Simulation summary

orthorhombic BiSbSe3 (Pnma), Se on Bi's site
functional: r2SCAN+rVV10 with HSE06 band edges
zero-phonon energy for hole capture at a centre of charge 0: 0.82 eV
lattice relaxation energy for hole capture by the 0 charge state: 0.53 eV
average phonon energy for hole capture in charge state 0: 9 meV
HR factor S, lower limit (h⁺ capture, charge state 0): 60.0
classical barrier for nonradiative hole capture in charge state 0: 0.04 eV

Sr2IrPtSn4 (Amm2)
functional: r2SCAN meta-GGA
elastic tensor component C44: 25.4 GPa
elastic tensor component C55: 25.0 GPa
elastic tensor component C66: 60.8 GPa

LaCo3Ge2 (P63/mmc)
functional: r2SCAN meta-GGA
electron occupation of the 4s subshell per germanium atom: 1.4
centroid of the occupied Ge 4s PDOS (E_F = 0): -9.23 eV
electron occupation of the 4p subshell per germanium atom: 3.1
centroid of the occupied Ge 4p PDOS (E_F = 0): -3.47 eV

LiC3O3N3H3Cl (R3m)
functional: r2SCAN+rVV10
electron occupation of the 1s subshell per hydrogen atom: 0.5
H 1s-band center vs. VBM (occupied states): -7.09 eV
electron occupation of the 3p subshell per chlorine atom: 5.7
Cl 3p-band center vs. VBM (occupied states): -0.39 eV